Simulation summary

Formula & Symmetry & Functional & Remark & Result \\
\hline
SnGeF$_4$ & P2$_1$, monoclinic & LDA & doubtful: it relaxed to a cell whose proportions differ from the given one's by over 8% & conventional cell volume (12 atoms) 168.8 Å³; volume per atom 14.06 Å³ \\
12H polytype of cadmium diiodide & P$\bar{3}$m1, trigonal & PET-MAD-S 1.6+D3(BJ) (machine-learned potential) & - & conventional cell volume (Z = 6) 639.4 Å³ \\
FeMn & P4/nmm, tetragonal & MEAM (force field) & - & unit-cell volume (4 atoms) 48.09 Å³ \\
RhYSb & Pnma, orthorhombic & r²SCAN & - & cell volume 254.4 Å³; number of atoms in the cell 12 \\
SrLaGaO4 & I4mm & WC & - & conventional cell volume (Z = 2) 186.3 Å³ \\
GaTi$_3$O & Cmcm, orthorhombic & LDA & - & conventional cell volume 255.6 Å³; number of atoms in the cell 20 \\
Al2GaN3 & Immm & r²SCAN & - & unit cell volume 103.5 Å³; number of atoms in the cell 12 \\
CaGe2O5 & Pbam & SCAN & - & unit cell volume 348.5 Å³; number of formula units Z 4; volume per atom 10.89 Å³ \\
V4CoOs3 & Im-3m & MACE-MPA-0 (machine-learned potential) & - & volume of the conventional unit cell 212.4 Å³; number of atoms in the cell 16 \\
Au$_5$Ta & P2/m, monoclinic & PET-OMat-S (machine-learned potential) & - & volume of the conventional unit cell 107.7 Å³; number of formula units Z 1; volume per atom 17.94 Å³ \\
cubic boron monoarsenide & - & GGA-PBEsol & - & conventional cell volume 108.4 Å³; number of atoms in the cell 8; volume per atom 13.55 Å³ \\
MoCa$_2$N$_3$ & C2/c, monoclinic & r²SCAN & - & volume of the unit cell 696.0 Å³; number of atoms in the cell 48 \\
Pt$_2$B & P6$_3$/mmc, hexagonal & MS-B86bl & - & unit cell volume (Z = 2) 75.27 Å³ \\
PbFeO$_4$B & Pnma, orthorhombic & r2SCAN+U & - & conventional cell volume 355.6 Å³; number of formula units Z 4 \\
Al$_2$Ga$_3$P$_4$Sb & Cm, monoclinic & GGA-PBEsol & - & volume of the unit cell (20 atoms) 434.4 Å³; volume per atom 21.72 Å³ \\
Sc$_5$La$_3$O$_{12}$ & Ia$\bar{3}$d, cubic & r²SCAN & - & volume of the unit cell 2278 Å³; number of formula units Z 8 \\